{"formula": "MgYNi2Si2", "sg": "P-3m1", "xc": "PBEsol", "second-order elastic constant C33 [GPa]": 174.0, "second-order elastic constant C44 [GPa]": 63.38, "Drude ħω_p (rms average over x, y and z) [eV]": 5.148, "Drude plasma frequency for light polarized in the basal plane [eV]": 5.676, "unscreened plasma frequency along c [eV]": 3.884, "ρ_0λ averaged over transport directions [10⁻¹⁶ Ω m²]": 10.54}
{"formula": "Ti4TaC5", "sg": "I4/m", "xc": "PBEsol", "second-order elastic constant C33 [GPa]": 599.4, "second-order elastic constant C44 [GPa]": 192.2, "VRH Poisson's ratio": 0.205, "longitudinal wave velocity of the polycrystalline aggregate [km s⁻¹]": 8.896, "polycrystalline shear wave velocity [km s⁻¹]": 5.417, "elastic Debye temperature θ_D [K]": 823.5}
{"formula": "Hf3Se2", "sg": "I4/mmm, No. 139", "xc": "rVV10", "second-order elastic constant C33 [GPa]": 55.10, "second-order elastic constant C44 [GPa]": 28.75, "VRH Poisson's ratio": 0.217}
{"formula": "rocksalt stannous telluride", "xc": "LDA", "second-order elastic constant C33 [GPa]": 146, "second-order elastic constant C44 [GPa]": 17.8, "second-order elastic constant C66 [GPa]": 17.8, "measured": "C44 = 9.69 GPa (298 K)"}
{"formula": "InRu3SiGe", "sg": "I4/mmm, No. 139", "xc": "PBEsol", "second-order elastic constant C33 [GPa]": 311.8, "second-order elastic constant C44 [GPa]": 58.44, "VRH Poisson's ratio": 0.339, "longitudinal wave velocity of the polycrystalline aggregate [km s⁻¹]": 5.624, "polycrystalline shear wave velocity [km s⁻¹]": 2.774, "elastic Debye temperature θ_D [K]": 384.7}
{"formula": "zinc-blende GaSb", "sg": "F-43m", "xc": "optB88-vdW", "second-order elastic constant C33 [GPa]": 71.4, "second-order elastic constant C44 [GPa]": 36.1, "second-order elastic constant C66 [GPa]": 36.1, "measured": "C44 = 43.3 GPa (zincblende, single crystal)"}
{"formula": "TiCu2", "sg": "P4/nmm", "xc": "PBEsol", "second-order elastic constant C33 [GPa]": 208.4, "second-order elastic constant C44 [GPa]": 89.01, "Drude ħω_p (rms average over x, y and z) [eV]": 4.125, "Drude plasma frequency for light polarized in the basal plane [eV]": 4.369, "unscreened plasma frequency along c [eV]": 3.585, "ρ_0λ averaged over transport directions [10⁻¹⁶ Ω m²]": 12.56}
{"formula": "Y2SiS", "sg": "I41/amd", "xc": "r2SCAN", "second-order elastic constant C33 [GPa]": 179.3, "second-order elastic constant C44 [GPa]": 39.66, "VRH Poisson's ratio": 0.218, "longitudinal wave velocity of the polycrystalline aggregate [km s⁻¹]": 5.969, "polycrystalline shear wave velocity [km s⁻¹]": 3.585, "elastic Debye temperature θ_D [K]": 413.5}
{"formula": "Pt4Ce", "sg": "I4/mmm, No. 139", "xc": "PBEsol", "second-order elastic constant C33 [GPa]": 231.4, "second-order elastic constant C44 [GPa]": 33.09, "highest Gamma-point phonon wavenumber of the calculated cell [1/cm]": 205.3, "VRH Poisson's ratio": 0.425, "longitudinal wave velocity of the polycrystalline aggregate [km s⁻¹]": 3.698, "polycrystalline shear wave velocity [km s⁻¹]": 1.333}
{"formula": "TiW6Ta", "sg": "P4/mmm, No. 123", "xc": "r2SCAN", "second-order elastic constant C33 [GPa]": 424.6, "second-order elastic constant C44 [GPa]": 81.82, "VRH Poisson's ratio": 0.343, "longitudinal wave velocity of the polycrystalline aggregate [km s⁻¹]": 4.839, "polycrystalline shear wave velocity [km s⁻¹]": 2.367, "elastic Debye temperature θ_D [K]": 314.0}
{"formula": "TaLuN2", "sg": "P6_3/mmc, No. 194", "xc": "PBEsol", "second-order elastic constant C33 [GPa]": 547.4, "second-order elastic constant C44 [GPa]": 201.9, "VRH Poisson's ratio": 0.215, "longitudinal wave velocity of the polycrystalline aggregate [km s⁻¹]": 6.192, "polycrystalline shear wave velocity [km s⁻¹]": 3.729, "elastic Debye temperature θ_D [K]": 546.3}
{"formula": "Sn2Pb3SeTe4", "sg": "R-3m, No. 166", "xc": "PBEsol", "second-order elastic constant C33 [GPa]": 68.74, "second-order elastic constant C44 [GPa]": 47.93, "VRH Poisson's ratio": 0.243, "longitudinal wave velocity of the polycrystalline aggregate [km s⁻¹]": 3.359, "polycrystalline shear wave velocity [km s⁻¹]": 1.957, "elastic Debye temperature θ_D [K]": 204.7}
{"formula": "orthorhombic BeSiN2", "sg": "Pna21", "xc": "B3LYP", "second-order elastic constant C33 [GPa]": 533, "second-order elastic constant C44 [GPa]": 171, "second-order elastic constant C66 [GPa]": 197}
{"formula": "HfZrGe2Sb2", "sg": "P4mm, No. 99", "xc": "PBEsol", "second-order elastic constant C33 [GPa]": 223.9, "second-order elastic constant C44 [GPa]": 87.25, "Drude ħω_p (rms average over x, y and z) [eV]": 4.432, "Drude plasma frequency for light polarized in the basal plane [eV]": 5.143, "ρ_0λ averaged over transport directions [10⁻¹⁶ Ω m²]": 18.17, "basal-plane ρλ [10⁻¹⁶ Ω m²]": 13.55}